MnNi6Ge [No. 225] | r2SCAN | net magnetic moment 6.41 μB per formula unit
CsFeW2O8 [P-3c1] | r2SCAN (remark: another spin order may be lower) | net magnetic moment 5.00 μB per formula unit
LiMg(SO4)F [No. 74] | r²SCAN+U | net magnetic moment 0.00 μB per formula unit
Mg2HfAs [No. 143] | r²SCAN+rVV10 | net magnetic moment 0.00 μB per formula unit